{"formula": "ZrTiAl2", "sg": "P4/mmm", "xc": "r²SCAN", "unit cell volume [Å³]": 70.60, "number of formula units Z": 1}
{"formula": "W3GaC", "sg": "Pm-3m", "xc": "GGA-PBEsol", "unit cell volume [Å³]": 69.86, "number of atoms in the cell": 5}
{"formula": "NbNF", "sg": "P4/mmm", "xc": "r²SCAN", "unit cell volume [Å³]": 36.36, "number of atoms in the cell": 3, "volume per atom [Å³]": 12.12}
{"formula": "HgBi3", "sg": "I4/mmm", "xc": "r²SCAN", "unit cell volume (Z = 2) [Å³]": 239.4}
{"formula": "KNb3O8 (potassium triniobate)", "sg": "Cmcm", "xc": "r2SCAN+rVV10", "unit cell volume [Å³]": 714.2, "number of formula units Z": 4}
{"formula": "TiCrH", "sg": "Amm2", "xc": "GGA-PBEsol", "unit cell volume [Å³]": 58.43, "number of formula units Z": 2, "volume per atom [Å³]": 9.739}
{"formula": "YGaSe2", "sg": "R-3m", "xc": "r2SCAN+rVV10", "unit cell volume (hexagonal axes, 12 atoms) [Å³]": 312.2}
{"formula": "CaSc2Pd3", "sg": "P4/mmm", "xc": "GGA-PBEsol", "unit cell volume [Å³]": 112.0, "number of atoms in the cell": 6}
{"formula": "SrCl2 (strontium dichloride)", "sg": "P42/mnm", "xc": "r²SCAN", "unit cell volume (Z = 2) [Å³]": 201.5}
{"formula": "LiMn2P3O10", "sg": "P21/m", "xc": "r2SCAN+U", "unit cell volume [Å³]": 366.7, "number of atoms in the cell": 32}
{"formula": "FeBr2 (iron dibromide)", "sg": "P-3m1", "xc": "GGA-PBEsol", "unit cell volume [Å³]": 72.72, "number of formula units Z": 1}
{"formula": "GeAs4Se8", "sg": "F-43m", "xc": "r2SCAN+rVV10", "unit cell volume (Z = 4) [Å³]": 1322, "volume per atom [Å³]": 25.42}
{"formula": "ZnGa7", "sg": "Fm-3m", "xc": "HSE06", "unit cell volume (32 atoms) [Å³]": 578.2}
{"formula": "MgSiB4", "sg": "P6/mmm", "xc": "MACE-MPA-0 (machine-learned potential)", "unit cell volume [Å³]": 53.20, "number of formula units Z": 1, "volume per atom [Å³]": 8.866}
{"formula": "ordered GaP0.5Sb0.5", "sg": "C2/m", "xc": "GGA-PBEsol", "unit cell volume (8 atoms) [Å³]": 157.6, "volume per atom [Å³]": 19.71}
{"formula": "SnSi11", "sg": "P3m1", "xc": "PET-MAD-S 1.6 (machine-learned potential)", "unit cell volume (Z = 1) [Å³]": 255.2, "volume per atom [Å³]": 21.27}
{"formula": "Hf2Ta2Al3", "sg": "P6/mmm", "xc": "HISS", "unit cell volume [Å³]": 123.3, "number of formula units Z": 1}
{"formula": "ZrRu2Ge", "sg": "Fm-3m", "xc": "TM", "unit cell volume (Z = 4) [Å³]": 242.0, "volume per atom [Å³]": 15.13}
{"formula": "ordered Sn0.5Si0.5C", "sg": "R3m", "xc": "GGA-PBE", "unit cell volume (hexagonal axes) [Å³]": 160.3, "number of atoms in the cell": 12}
{"formula": "LuCuSi", "sg": "P63mc", "xc": "HSE06", "unit cell volume (Z = 2) [Å³]": 105.0}
{"formula": "Hg3SeTe2", "sg": "P-3m1", "xc": "GGA-PBE", "unit cell volume [Å³]": 166.3, "number of atoms in the cell": 6}
{"formula": "ZnMnCrO4", "sg": "C2221", "xc": "r²SCAN", "unit cell volume [Å³]": 585.8, "number of atoms in the cell": 56}
{"formula": "C16H28O2S2Si4", "sg": "P-1", "xc": "r2SCAN+rVV10", "unit cell volume (52 atoms) [Å³]": 541.3}
{"formula": "NaBiMgBr6", "sg": "P-31c", "xc": "r2SCAN+rVV10", "unit cell volume (18 atoms) [Å³]": 546.7}
{"formula": "Ni5Al", "sg": "P2/m", "xc": "r²SCAN", "unit cell volume [Å³]": 130.9, "number of atoms in the cell": 12, "volume per atom [Å³]": 10.91}
{"formula": "ordered IrSn0.5Si0.5", "sg": "Pmmn", "xc": "r²SCAN", "unit cell volume (8 atoms) [Å³]": 134.2}
{"formula": "KNi2TeO6", "sg": "Ama2", "xc": "r2SCAN+rVV10", "unit cell volume (40 atoms) [Å³]": 575.6}
{"formula": "RhNiAl2", "sg": "P4/mmm", "xc": "GGA-PBE", "unit cell volume [Å³]": 51.42, "number of atoms in the cell": 4}
{"formula": "Sc2NbVGa4Sb4", "sg": "C222", "xc": "PET-OMat-S (machine-learned potential)", "unit cell volume [Å³]": 478.8, "number of atoms in the cell": 24}
{"formula": "BiPb2TaO6", "sg": "Fm-3m", "xc": "MACE-MPA-0 (machine-learned potential)", "unit cell volume [Å³]": 639.6, "number of formula units Z": 4, "volume per atom [Å³]": 15.99}
{"formula": "LaTaO4 (lanthanum orthotantalate)", "sg": "P-4m2", "xc": "GGA-PBE", "unit cell volume [Å³]": 76.46, "number of atoms in the cell": 6}
{"formula": "CaB2C6", "sg": "Fmm2", "xc": "r2SCAN+rVV10", "unit cell volume [Å³]": 406.8, "number of formula units Z": 4}